DFT-r2SCAN predicts that the (11-20) surface of LiYPo2 in R-3m (13.1 Å film) has a surface energy σ of 0.54 J/m².
DFT-HSE06 gives La4PtO8 in No. 65 a calculated VBM–CBM gap of 3.30 eV.
DFT-r2SCAN predicts that Sr6CaHf(BO3)6 in No. 148 has an energy separation between the two highest valence bands of 0.00 eV.
DFT-r2SCAN gives URh2B2C in No. 139 a D(EF) with spin-orbit interaction of 0.30 per eV per atom.
a thermal average over PBEsol's bands (fitted to HSE06's) predicts that Mg2C3 in No. 12 has a hole conductivity effective mass (HSE06 bands) of 1.168 mₑ.
r²SCAN+rVV10 with HSE06 band edges predicts that Cr (100)/NaF (100) (remark: this method failed a lab check: a barrier's change between two metals on one substrate) has an n-type Schottky barrier height of 2.30 eV and a p-type Schottky barrier height of 6.54 eV.
DFT-r2SCAN predicts that Mg2ZnBN3 in P63/mmc has an optical permittivity ε_opt of 4.40, an ionic permittivity of 3.98, a n of 2.10, a birefringence magnitude of 0.027, a below-gap reflectance of 0.126 and an electronic polarizability of 10.7 Å³ per formula unit.
HSE06+D3 gives La2PbI2 in No. 166 (+1% (001) biaxial strain) a calculated VBM–CBM gap of 0.71 eV.